Simulation summary

We ran r²SCAN on hexagonal In$_{3}$PO$_{4}$ (space group P6$_{3}$) and found that its vibrational entropy (50 K) is 46.4 J/(mol K), its vibrational entropy (100 K) is 106.4 J/(mol K), its vibrational entropy (200 K) is 188.8 J/(mol K), its vibrational entropy (298 K) is 247.2 J/(mol K), its vibrational entropy (600 K) is 366.4 J/(mol K) and its vibrational entropy (1000 K) is 462.4 J/(mol K). We ran r²SCAN+rVV10 on monoclinic ordered BaI$_{1.5}$Br$_{0.5}$ (space group C2/m) and found that its vibrational entropy (50 K) is 39.9 J/(mol K), its vibrational entropy (100 K) is 81.9 J/(mol K), its vibrational entropy (200 K) is 130.8 J/(mol K), its vibrational entropy (298 K) is 160.2 J/(mol K), its vibrational entropy (600 K) is 212.1 J/(mol K) and its vibrational entropy (1000 K) is 250.2 J/(mol K). We ran r²SCAN on Ba3Ca2Si2N6 (space group C2/c) and found that its vibrational entropy (50 K) is 30 J/(mol K), its vibrational entropy (100 K) is 91 J/(mol K), its vibrational entropy (200 K) is 204 J/(mol K), its vibrational entropy (298 K) is 295 J/(mol K), its vibrational entropy (600 K) is 489 J/(mol K) and its vibrational entropy (1000 K) is 646 J/(mol K). We ran r²SCAN+U on tetragonal SrLaCrO$_{4}$ (space group I4mm) and found that its vibrational entropy (50 K) is 9.8 J/(mol K), its vibrational entropy (100 K) is 39.9 J/(mol K), its vibrational entropy (200 K) is 103.6 J/(mol K), its vibrational entropy (298 K) is 155.4 J/(mol K), its vibrational entropy (600 K) is 264.6 J/(mol K) and its vibrational entropy (1000 K) is 350.0 J/(mol K). We ran r²SCAN+U+rVV10 on C4H8MnN2O6 (space group C2/c) and found that its vibrational entropy (50 K) is 34 J/(mol K), its vibrational entropy (100 K) is 101 J/(mol K), its vibrational entropy (200 K) is 220 J/(mol K), its vibrational entropy (298 K) is 309 J/(mol K), its vibrational entropy (600 K) is 512 J/(mol K) and its vibrational entropy (1000 K) is 710 J/(mol K). We ran r²SCAN+U on orthorhombic Mg$_{3}$Fe$_{2}$O$_{7}$ (space group Cmc2$_{1}$) and found that its vibrational entropy (50 K) is 6 J/(mol K), its vibrational entropy (100 K) is 32 J/(mol K), its vibrational entropy (200 K) is 115 J/(mol K), its vibrational entropy (298 K) is 196 J/(mol K), its vibrational entropy (600 K) is 374 J/(mol K) and its vibrational entropy (1000 K) is 520 J/(mol K). When SrMg3(P2O7)2 (space group P21/c) is calculated with r²SCAN, the vibrational entropy (50 K) is 15 J/(mol K), the vibrational entropy (100 K) is 70 J/(mol K), the vibrational entropy (200 K) is 207 J/(mol K), the vibrational entropy (298 K) is 330 J/(mol K), the vibrational entropy (600 K) is 623 J/(mol K) and the vibrational entropy (1000 K) is 876 J/(mol K). When tetragonal FeGa$_{2}$Se$_{4}$ (space group P-42m) is calculated with r²SCAN, the vibrational entropy (50 K) is 32.2 J/(mol K), the vibrational entropy (100 K) is 90.3 J/(mol K), the vibrational entropy (200 K) is 184.1 J/(mol K), the vibrational entropy (298 K) is 248.5 J/(mol K), the vibrational entropy (600 K) is 366.1 J/(mol K) and the vibrational entropy (1000 K) is 455.0 J/(mol K). When monoclinic Zr(PO$_{4}$)F (space group C2/c) is calculated with r²SCAN, the vibrational entropy (50 K) is 9.8 J/(mol K), the vibrational entropy (100 K) is 33.6 J/(mol K), the vibrational entropy (200 K) is 83.3 J/(mol K), the vibrational entropy (298 K) is 126.0 J/(mol K), the vibrational entropy (600 K) is 222.6 J/(mol K) and the vibrational entropy (1000 K) is 304.5 J/(mol K). We ran r²SCAN+U on orthorhombic Ni$_{3}$(AsO$_{4}$)$_{2}$ and found that its vibrational entropy (50 K) is 8 J/(mol K), its vibrational entropy (100 K) is 43 J/(mol K), its vibrational entropy (200 K) is 135 J/(mol K), its vibrational entropy (298 K) is 220 J/(mol K), its vibrational entropy (600 K) is 408 J/(mol K) and its vibrational entropy (1000 K) is 564 J/(mol K). When tetragonal Bi$_{2}$OS$_{2}$ (space group P4/nmm) is calculated with r²SCAN+rVV10, the vibrational entropy (50 K) is 26.5 J/(mol K), the vibrational entropy (100 K) is 68.5 J/(mol K), the vibrational entropy (200 K) is 132.0 J/(mol K), the vibrational entropy (298 K) is 176.0 J/(mol K), the vibrational entropy (600 K) is 259.5 J/(mol K) and the vibrational entropy (1000 K) is 322.5 J/(mol K). We ran r²SCAN on BaW2TeO9 (space group P21) and found that its vibrational entropy (50 K) is 35 J/(mol K), its vibrational entropy (100 K) is 96 J/(mol K), its vibrational entropy (200 K) is 207 J/(mol K), its vibrational entropy (298 K) is 295 J/(mol K), its vibrational entropy (600 K) is 486 J/(mol K) and its vibrational entropy (1000 K) is 642 J/(mol K). We ran r²SCAN on beta-Na$_{2}$CuP$_{2}$O$_{7}$ and found that its vibrational entropy (50 K) is 17 J/(mol K), its vibrational entropy (100 K) is 59 J/(mol K), its vibrational entropy (200 K) is 146 J/(mol K), its vibrational entropy (298 K) is 220 J/(mol K), its vibrational entropy (600 K) is 384 J/(mol K) and its vibrational entropy (1000 K) is 524 J/(mol K). When orthorhombic Ta$_{5}$B$_{6}$ (space group Cmmm) is calculated with r²SCAN, the vibrational entropy (50 K) is 8 J/(mol K), the vibrational entropy (100 K) is 45 J/(mol K), the vibrational entropy (200 K) is 123 J/(mol K), the vibrational entropy (298 K) is 192 J/(mol K), the vibrational entropy (600 K) is 352 J/(mol K) and the vibrational entropy (1000 K) is 483 J/(mol K). We ran r²SCAN on trigonal CaZrRuO$_{6}$ (space group P-31c) and found that its vibrational entropy (50 K) is 17.1 J/(mol K), its vibrational entropy (100 K) is 51.3 J/(mol K), its vibrational entropy (200 K) is 125.1 J/(mol K), its vibrational entropy (298 K) is 188.1 J/(mol K), its vibrational entropy (600 K) is 324.9 J/(mol K) and its vibrational entropy (1000 K) is 434.7 J/(mol K). We ran r²SCAN on orthorhombic CuAuIn$_{2}$S$_{4}$ (space group Fmm2) and found that its vibrational entropy (50 K) is 52.0 J/(mol K), its vibrational entropy (100 K) is 117.6 J/(mol K), its vibrational entropy (200 K) is 217.6 J/(mol K), its vibrational entropy (298 K) is 288.0 J/(mol K), its vibrational entropy (600 K) is 421.6 J/(mol K) and its vibrational entropy (1000 K) is 522.4 J/(mol K). We ran r²SCAN+rVV10 on CuIn3P2Te2 (space group P-4m2) and found that its vibrational entropy (50 K) is 52.0 J/(mol K), its vibrational entropy (100 K) is 122.4 J/(mol K), its vibrational entropy (200 K) is 229.6 J/(mol K), its vibrational entropy (298 K) is 301.6 J/(mol K), its vibrational entropy (600 K) is 436.0 J/(mol K) and its vibrational entropy (1000 K) is 537.6 J/(mol K). We ran r²SCAN on sternbergite (AgFe$_{2}$S$_{3}$) and found that its vibrational entropy (50 K) is 29.4 J/(mol K), its vibrational entropy (100 K) is 71.4 J/(mol K), its vibrational entropy (200 K) is 142.2 J/(mol K), its vibrational entropy (298 K) is 193.8 J/(mol K), its vibrational entropy (600 K) is 292.8 J/(mol K) and its vibrational entropy (1000 K) is 367.8 J/(mol K). When D019 Co$_{3}$Pt (space group P6$_{3}$/mmc) is calculated with r²SCAN, the vibrational entropy (50 K) is 8.0 J/(mol K), the vibrational entropy (100 K) is 33.6 J/(mol K), the vibrational entropy (200 K) is 83.6 J/(mol K), the vibrational entropy (298 K) is 119.2 J/(mol K), the vibrational entropy (600 K) is 186.0 J/(mol K) and the vibrational entropy (1000 K) is 236.4 J/(mol K). We ran r²SCAN+U on monoclinic TiNbO$_{4}$ (space group C2/m) and found that its vibrational entropy (50 K) is 4.8 J/(mol K), its vibrational entropy (100 K) is 21.6 J/(mol K), its vibrational entropy (200 K) is 66.6 J/(mol K), its vibrational entropy (298 K) is 107.4 J/(mol K), its vibrational entropy (600 K) is 196.2 J/(mol K) and its vibrational entropy (1000 K) is 268.8 J/(mol K). We ran r²SCAN on orthorhombic Na$_{3}$Gd(CO$_{3}$)$_{3}$ (space group Ama2) and found that its vibrational entropy (50 K) is 22 J/(mol K), its vibrational entropy (100 K) is 88 J/(mol K), its vibrational entropy (200 K) is 216 J/(mol K), its vibrational entropy (298 K) is 312 J/(mol K), its vibrational entropy (600 K) is 523 J/(mol K) and its vibrational entropy (1000 K) is 704 J/(mol K). We ran r²SCAN+U on CaVF4 (space group C2/c) and found that its vibrational entropy (50 K) is 7.2 J/(mol K), its vibrational entropy (100 K) is 33.0 J/(mol K), its vibrational entropy (200 K) is 92.4 J/(mol K), its vibrational entropy (298 K) is 140.4 J/(mol K), its vibrational entropy (600 K) is 236.4 J/(mol K) and its vibrational entropy (1000 K) is 311.4 J/(mol K). We ran r²SCAN on orthorhombic perovskite YScO$_{3}$ and found that its vibrational entropy (50 K) is 5.0 J/(mol K), its vibrational entropy (100 K) is 21.0 J/(mol K), its vibrational entropy (200 K) is 60.5 J/(mol K), its vibrational entropy (298 K) is 95.5 J/(mol K), its vibrational entropy (600 K) is 172.0 J/(mol K) and its vibrational entropy (1000 K) is 233.0 J/(mol K). When Sc6Al2O (space group Fm-3m) is calculated with r²SCAN, the vibrational entropy (50 K) is 13.5 J/(mol K), the vibrational entropy (100 K) is 65.7 J/(mol K), the vibrational entropy (200 K) is 171.9 J/(mol K), the vibrational entropy (298 K) is 250.2 J/(mol K), the vibrational entropy (600 K) is 399.6 J/(mol K) and the vibrational entropy (1000 K) is 512.1 J/(mol K).